Computed values

| compound | symmetry | theory | remark | result |
|---|---|---|---|---|
| Al3SbAs2 | P3m1 | MACE-MPA-0 (machine-learned potential) | - | unit cell volume 151.4 Å³; number of atoms in the cell 6 |
| Ta2NbCN2 | Amm2 | DFT (PBE) | - | unit cell volume 141.0 Å³; number of formula units Z 2; volume per atom 11.75 Å³ |
| GaInPSb | Pmm2, orthorhombic | PBE+D3+SOC | - | unit cell volume (4 atoms) 111.5 Å³; volume per atom 27.87 Å³ |
| Ru3Co2Ni5 | R-3m | DFT (PBEsol) | - | unit cell volume (hexagonal axes) 340.9 Å³; number of formula units Z 3 |
| triclinic CuWO4 | P-1 | HISS | not the ground state | unit cell volume 133.3 Å³; number of formula units Z 2; volume per atom 11.11 Å³ |
| Al2As2In2PSb | Cmm2, orthorhombic | HSE12 | - | unit cell volume 417.6 Å³; number of atoms in the cell 16; volume per atom 26.10 Å³ |
| BiLi5O5 | P-1, triclinic | r2SCAN meta-GGA | - | unit cell volume 230.8 Å³; number of formula units Z 2 |
| BrIK2O8 | I-4m2, tetragonal | HSE06 hybrid DFT | - | unit cell volume 445.7 Å³; number of formula units Z 2; volume per atom 18.57 Å³ |
| BiCr2MoO8 | C2/m, monoclinic | PBE+U | - | unit cell volume (Z = 4) 610.6 Å³ |
| Ag2H2OS | Pm, monoclinic | DFT (PBE) | - | unit cell volume (6 atoms) 93.29 Å³ |
| FeGaMo2N | P4/mmm, tetragonal | PET-OMat-S (machine-learned potential) | - | unit cell volume 63.97 Å³; number of atoms in the cell 5 |
| Ag3Cu2NiSn2 | R3m, rhombohedral | DFT-LDA | - | unit cell volume (hexagonal axes) 373.7 Å³; number of formula units Z 3 |
| Ir2O7Ti | P2_1/c, monoclinic | r2SCAN+rVV10 | - | unit cell volume 835.2 Å³; number of formula units Z 8 |
| Mo2S5W | Cm, monoclinic | r2SCAN+rVV10 | - | unit cell volume (Z = 2) 309.4 Å³ |
| CuHTi | P4/nmm, tetragonal | r2SCAN meta-GGA | - | unit cell volume 61.14 Å³; number of atoms in the cell 6 |
| AlN6Sc2Y3 | P2/m, monoclinic | PET-OMat-S (machine-learned potential) | - | unit cell volume (12 atoms) 152.3 Å³; volume per atom 12.69 Å³ |
| Ag3Au2Ca3 | P-62m, hexagonal | r2SCAN meta-GGA | - | unit cell volume 187.1 Å³; number of formula units Z 1; volume per atom 23.39 Å³ |
| AuGaO2 | R-3m, rhombohedral | r2SCAN meta-GGA | - | unit cell volume (hexagonal axes) 144.4 Å³; number of atoms in the cell 12; volume per atom 12.03 Å³ |
| half-Heusler ScAuSn | F-43m | r2SCAN meta-GGA | - | unit cell volume (Z = 4) 270.8 Å³ |
| C4H8Cl3NO | Cc, monoclinic | r2SCAN+rVV10 | - | unit cell volume 809.9 Å³; number of formula units Z 4; volume per atom 11.91 Å³ |
| Rh2YZr | Fm-3m, cubic | r2SCAN meta-GGA | - | unit cell volume 299.5 Å³; number of formula units Z 4; volume per atom 18.72 Å³ |
| InNSr4 | Cmcm, orthorhombic | r2SCAN+rVV10 | - | unit cell volume 784.1 Å³; number of atoms in the cell 24 |
| Au3Ge2 | P-1, triclinic | r2SCAN meta-GGA | - | unit cell volume (Z = 2) 189.4 Å³ |
| Al8CuMo2Ni | P4/mmm, tetragonal | EAM (force field) | - | unit cell volume 239.7 Å³; number of atoms in the cell 12 |